First-principles data

Q: What does HSE give for TiW₂O₈ (titanium tungsten oxide) (C2/c, #15)?
A: The calculated smallest valence-to-conduction band separation at the same k-point is 4.01 eV.

Task: estimate the HSE result for CaPb₃Se₄ (calcium lead selenide) (Cmmm, #65).
Answer: calculated smallest valence-to-conduction band separation at the same k-point 1.00 eV